DFT results

At the mTASK level, Co2 Ni2 Pd1 (C2/m) (remark: another spin order may be lower) shows a magnetic moment of 5.85 μB/formula unit.

According to r²SCAN, Au1 Na1 O2 (C2/m) has a magnetic moment of 0.00 μB/formula unit.

At the GGA-PBE level, Fe1 Mn1 Ni2 (C2/m) (remark: not the ground state) shows a magnetic moment of 5.41 μB/formula unit.

At the r²SCAN+U level, Au1 Cr1 Mo1 O6 Ti1 (P21/c) shows a magnetic moment of 0.00 μB/formula unit.

At the MS1 level, Co1 V1 (Pm-3m) shows a magnetic moment of 2.00 μB/formula unit.

At the r²SCAN+U+rVV10 level, Bi1 Co1 Mn2 O6 (Pbcm) shows a magnetic moment of 0.00 μB/formula unit.

According to PBEsol+SOC, F6 Ir1 K1 (R-3m) (remark: another spin order may be lower) has a magnetic moment of 0.97 μB/formula unit.

At the r²SCAN level, O6 Pa2 Ra1 (P4/mmm) shows a magnetic moment of 0.00 μB/formula unit.